Crystal & Space group & Theory & Result \\
\hline
monoclinic Bi$_2$SO$_5$ & P2/c, #13 & r2SCAN+rVV10 & unit cell volume 884.5 Å³; number of formula units Z 8 \\
tetragonal ScPd$_4$Au$_3$ & I4/mmm, #139 & SevenNet-0 (machine-learned potential) & unit-cell volume 267.9 Å³; number of formula units Z 2 \\
orthorhombic La$_2$Ti$_2$O$_7$ & Cmc2$_1$, #36 & SevenNet-0 (machine-learned potential) & unit cell volume 575.0 Å³; number of formula units Z 4; volume per atom 13.07 Å³ \\
tetragonal Sc$_2$ZnSi$_2$ & P4/mbm, #127 & r2SCAN+rVV10 & unit cell volume (10 atoms) 171.2 Å³ \\